When orthorhombic NiMgP (space group Pnma, #62) is calculated with r²SCAN, the atomic volume is 13.4 A^3/atom.